Computed values

Task: estimate the PET-MAD-S 1.6 (machine-learned potential) result for NaAg$_{4}$Cl$_{5}$ (C2/m, monoclinic).
Answer: volume of the unit cell 432.9 Å³ and number of formula units Z 2

Task: estimate the r2SCAN+D3(BJ) result for elemental fluorine (I4/m, tetragonal) (remark: doubtful: two programs disagree under rev-vdW-DF2).
Answer: volume of the unit cell 231.0 Å³ and number of atoms in the cell 16

Q: What does r2SCANh give for AgCu2SbTe4 (I-42m)?
A: The volume of the unit cell is 470.9 Å³ and the number of atoms in the cell is 16.

Task: estimate the LDA result for yttrium monoaluminate (R$\bar{3}$c, rhombohedral).
Answer: volume of the unit cell (hexagonal axes, 30 atoms) 291.7 Å³

Task: estimate the r2SCAN result for chalcopyrite magnesium silicon arsenide.
Answer: volume of the unit cell (16 atoms) 374.2 Å³

Task: estimate the r2SCAN result for MgAlCm3S7 (P63).
Answer: volume of the unit cell (24 atoms) 522.0 Å³

Q: What does PET-OMat-S (machine-learned potential) give for CdAl4As4S (R3m)?
A: The volume of the unit cell (hexagonal axes) is 718.9 Å³ and the number of atoms in the cell is 30.

Task: estimate the SevenNet-0 (machine-learned potential) result for Y$_{3}$LuSc$_{4}$In$_{4}$O$_{2}$ (Amm2, orthorhombic).
Answer: volume of the unit cell (Z = 2) 637.7 Å³

Task: estimate the PBE+D4 result for ordered In$_{0.25}$Ga$_{0.25}$Al$_{0.5}$N (Pm, monoclinic).
Answer: volume of the unit cell (8 atoms) 95.42 Å³

Task: estimate the LDA result for ScSbS$_{3}$ (C2/m, monoclinic).
Answer: volume of the unit cell 404.0 Å³ and number of formula units Z 4

Task: estimate the BEEF-vdW result for Co3RuAl2 (P4mm).
Answer: volume of the unit cell 73.92 Å³ and number of formula units Z 1

Task: estimate the r2SCAN result for SrRuTeO$_{6}$ (P$\bar{3}$1m, trigonal).
Answer: volume of the unit cell 260.8 Å³ and number of formula units Z 2

Q: What does r2SCAN give for La2SmO3I3 (Cmme)?
A: The volume of the unit cell is 973.4 Å³ and the number of formula units Z is 4.

Task: estimate the r2SCAN result for LiIn$_{2}$SbO$_{6}$ (Pc, monoclinic).
Answer: volume of the unit cell (20 atoms) 241.0 Å³

Task: estimate the r2SCAN+rVV10 result for Ba5CrN5 (C2/m).
Answer: volume of the unit cell 1074 Å³ and number of formula units Z 4

Q: What does PBEsol give for NaAuC2N2 (R-3)?
A: The volume of the unit cell (hexagonal axes, 54 atoms) is 916.8 Å³.